| Formula | Space group | Theory | Result |
|---|---|---|---|
| SrCaNi4Ge2 | P-6m2, no. 187 | DFT-r2SCAN | states at the Fermi level per eV per atom of its element (Sr 4d) 0.33; states at the Fermi level per eV per atom of its element (Ca 3d) 0.23; states at the Fermi level per eV per atom of its element (Ni 3d) 0.59; states at the Fermi level per eV per atom of its element (Ge 4s) 0.023; states at the Fermi level per eV per atom of its element (Ge 4p) 0.40 |
| Ba2LuCu3O7 | Pmmm, no. 47 | DFT-r2SCAN | states at the Fermi level per eV per atom of its element (Ba 5d) 0.015; states at the Fermi level per eV per atom of its element (Lu 5d) 0.010; states at the Fermi level per eV per atom of its element (Lu 4f) 0.008; states at the Fermi level per eV per atom of its element (Cu 3d) 0.32; states at the Fermi level per eV per atom of its element (O 2p) 0.18 |
| Nb2V3W2 | C2/m | DFT-r2SCAN | states at the Fermi level per eV per atom of its element (Nb 4d) 0.82; states at the Fermi level per eV per atom of its element (V 3d) 1.35; states at the Fermi level per eV per atom of its element (W 5d) 0.49 |
| Sc4In3 | R-3, no. 148 | DFT-r2SCAN | states at the Fermi level per eV per atom of its element (Sc 3d) 1.16; states at the Fermi level per eV per atom of its element (In 5s) 0.016; states at the Fermi level per eV per atom of its element (In 5p) 0.24 |
| SrIr3Zn2 | P6/mmm | DFT-r2SCAN | states at the Fermi level per eV per atom of its element (Sr 4d) 0.13; states at the Fermi level per eV per atom of its element (Ir 5d) 1.53; states at the Fermi level per eV per atom of its element (Zn 3d) 0.036 |
| TmTe2 | P4/nmm | r2SCAN+rVV10 | states at the Fermi level per eV per atom of its element (Tm 5d) 0.078; states at the Fermi level per eV per atom of its element (Te 5s) 0.011; states at the Fermi level per eV per atom of its element (Te 5p) 0.17 |
| SrPt | P6_3/mmc, no. 194 | DFT-r2SCAN | states at the Fermi level per eV per atom of its element (Sr 4d) 0.27; states at the Fermi level per eV per atom of its element (Pt 5d) 0.11 |
| Ni5PdSbTe2 | I4mm, no. 107 | DFT-r2SCAN | states at the Fermi level per eV per atom of its element (Ni 3d) 0.55; states at the Fermi level per eV per atom of its element (Pd 4d) 0.24; states at the Fermi level per eV per atom of its element (Sb 5s) 0.036; states at the Fermi level per eV per atom of its element (Sb 5p) 0.30; states at the Fermi level per eV per atom of its element (Te 5s) 0.025; states at the Fermi level per eV per atom of its element (Te 5p) 0.40 |
| Ca2Rh2B | C2/c, no. 15 | DFT-r2SCAN | states at the Fermi level per eV per atom of its element (Ca 3d) 0.18; states at the Fermi level per eV per atom of its element (Rh 4d) 0.22; states at the Fermi level per eV per atom of its element (B 2p) 0.29 |
| CeCu2Al5 | Immm, no. 71 | DFT-r2SCAN | states at the Fermi level per eV per atom of its element (Ce 5d) 0.51; states at the Fermi level per eV per atom of its element (Ce 4f) 0.54; states at the Fermi level per eV per atom of its element (Cu 3d) 0.068; states at the Fermi level per eV per atom of its element (Al 3p) 0.18 |
| In2Ta3Te6 | R32, no. 155 | r2SCAN+rVV10 | states at the Fermi level per eV per atom of its element (In 5s) 0.046; states at the Fermi level per eV per atom of its element (In 5p) 0.15; states at the Fermi level per eV per atom of its element (Ta 5d) 0.96; states at the Fermi level per eV per atom of its element (Te 5s) 0.008; states at the Fermi level per eV per atom of its element (Te 5p) 0.083 |
| Zn6GaAl5 | Cmmm, no. 65 | DFT-r2SCAN | states at the Fermi level per eV per atom of its element (Zn 3d) 0.013; states at the Fermi level per eV per atom of its element (Ga 4s) 0.096; states at the Fermi level per eV per atom of its element (Ga 4p) 0.27; states at the Fermi level per eV per atom of its element (Al 3p) 0.28 |
| TcO2F | Imma, no. 74 | DFT-r2SCAN | states at the Fermi level per eV per atom of its element (Tc 4d) 1.11; states at the Fermi level per eV per atom of its element (O 2p) 0.27; states at the Fermi level per eV per atom of its element (F 2p) 0.069 |
| LaAuSn2 | Immm | DFT-r2SCAN | states at the Fermi level per eV per atom of its element (La 5d) 0.53; states at the Fermi level per eV per atom of its element (La 4f) 0.12; states at the Fermi level per eV per atom of its element (Au 5d) 0.092; states at the Fermi level per eV per atom of its element (Sn 5s) 0.062; states at the Fermi level per eV per atom of its element (Sn 5p) 0.26 |
| Sc8AsSe4S3 | R-3m, no. 166 | DFT-r2SCAN | states at the Fermi level per eV per atom of its element (Sc 3d) 0.88; states at the Fermi level per eV per atom of its element (As 4s) 0.005; states at the Fermi level per eV per atom of its element (As 4p) 0.062; states at the Fermi level per eV per atom of its element (Se 4p) 0.078; states at the Fermi level per eV per atom of its element (S 3p) 0.038 |
| V5Fe6Ga | Immm, no. 71 | DFT-r2SCAN | states at the Fermi level per eV per atom of its element (V 3d) 0.81; states at the Fermi level per eV per atom of its element (Fe 3d) 1.07; states at the Fermi level per eV per atom of its element (Ga 4s) 0.018; states at the Fermi level per eV per atom of its element (Ga 4p) 0.21 |